{"formula": "LaPd2GeSb", "sg": "#129", "xc": "GGA-PBEsol", "unit cell volume (10 atoms) [Å³]": 204.9, "volume per atom [Å³]": 20.49}